[r2SCAN meta-GGA] gray antimony (Sb), +1% equibiaxial strain in (0001) (remark: doubtful): near-Fermi-level density of states (DOS, window half-width ≈ 0.2 eV) = 0.076 states/eV per atom
[DFT (PBEsol)] D022 HfAl3 (space group I4/mmm): near-Fermi-level density of states (DOS, window half-width ≈ 0.2 eV) = 0.314 states/eV per atom, mean magnitude of the group velocity on the Fermi surface = 6.510 10⁵ m/s, ħω_p (directional average) = 4.833 eV, Drude plasma frequency for light polarized in the basal plane = 4.945 eV, free-carrier plasma energy in the c direction = 4.600 eV, ⟨ρλ⟩ (orientational average) = 15.15 10⁻¹⁶ Ω m²
[DFT (PBEsol)] TiMo (space group P2₁/m): near-Fermi-level density of states (DOS, window half-width ≈ 0.2 eV) = 1.134 states/eV per atom, mean magnitude of the group velocity on the Fermi surface = 3.295 10⁵ m/s, ħω_p (directional average) = 5.316 eV, ⟨ρλ⟩ (orientational average) = 7.426 10⁻¹⁶ Ω m²
[DFT-LDA] BaNi₂P₂ (space group I4/mmm): near-Fermi-level density of states (DOS, window half-width ≈ 0.2 eV) = 0.727 states/eV per atom
[DFT (PBE)] hexagonal NbB₂: near-Fermi-level density of states (DOS, window half-width ≈ 0.2 eV) = 0.350 states/eV per atom, mean magnitude of the group velocity on the Fermi surface = 8.053 10⁵ m/s, ħω_p (directional average) = 8.431 eV, Drude plasma frequency for light polarized in the basal plane = 8.338 eV, free-carrier plasma energy in the c direction = 8.614 eV, ⟨ρλ⟩ (orientational average) = 6.021 10⁻¹⁶ Ω m²
[DFT (PBEsol)] Ru3Mo (space group Pm-3m): near-Fermi-level density of states (DOS, window half-width ≈ 0.2 eV) = 0.868 states/eV per atom, G_VRH = 178.2 GPa, Young's modulus (Voigt–Reuss–Hill average) = 452.3 GPa, ħω_p (directional average) = 7.928 eV, ⟨ρλ⟩ (orientational average) = 5.232 10⁻¹⁶ Ω m², Poisson's ratio (Voigt–Reuss–Hill average) = 0.269
[DFT (PBEsol)] B2 TiRu: near-Fermi-level density of states (DOS, window half-width ≈ 0.2 eV) = 0.269 states/eV per atom, mean magnitude of the group velocity on the Fermi surface = 6.657 10⁵ m/s, G_VRH = 117.7 GPa, Young's modulus (Voigt–Reuss–Hill average) = 302.5 GPa, elastic stiffness constant C11 = 451.3 GPa, elastic stiffness constant C12 = 126.7 GPa
[DFT (PBE)] WTaNb₂C₄ (space group P4/mmm) (remark: doubtful): near-Fermi-level density of states (DOS, window half-width ≈ 0.2 eV) = 0.374 states/eV per atom
[r2SCAN meta-GGA] HfMoTi₂N₄ (space group I-4m2): near-Fermi-level density of states (DOS, window half-width ≈ 0.2 eV) = 0.566 states/eV per atom
[DFT (PBEsol)] Ti2CuGa (space group P4/mmm), on the lattice of Ti2CuAl: near-Fermi-level density of states (DOS, window half-width ≈ 0.2 eV) = 0.913 states/eV per atom, ħω_p (directional average) = 4.104 eV, Drude plasma frequency for light polarized in the basal plane = 4.403 eV, free-carrier plasma energy in the c direction = 3.429 eV, ⟨ρλ⟩ (orientational average) = 10.37 10⁻¹⁶ Ω m², basal-plane ρλ = 8.597 10⁻¹⁶ Ω m²
[DFT-LDA] GeSb₂S₄, isolated sheet, bilayer, parallel stacking, S over Sb: near-Fermi-level density of states (DOS, window half-width ≈ 0.2 eV) = 0.121 states/eV per atom
[AM05] TiHfCN (space group P4/mmm): near-Fermi-level density of states (DOS, window half-width ≈ 0.2 eV) = 0.280 states/eV per atom, mean magnitude of the group velocity on the Fermi surface = 6.924 10⁵ m/s
[r2SCAN meta-GGA] HfNi2Ga (space group Fm-3m): near-Fermi-level density of states (DOS, window half-width ≈ 0.2 eV) = 0.658 states/eV per atom, mean magnitude of the group velocity on the Fermi surface = 3.748 10⁵ m/s
[DFT (PBEsol)] Sr2CaN2 (space group I4/mmm): near-Fermi-level density of states (DOS, window half-width ≈ 0.2 eV) = 0.667 states/eV per atom
[DFT-LDA] SnSTe, isolated sheet, parallel-stacked bilayer, Te on top of Te: near-Fermi-level density of states (DOS, window half-width ≈ 0.2 eV) = 0.332 states/eV per atom
[DFT (PBEsol)] TaS₂, isolated sheet, two monolayers stacked with a 180° twist, sulfur above sulfur: near-Fermi-level density of states (DOS, window half-width ≈ 0.2 eV) = 0.743 states/eV per atom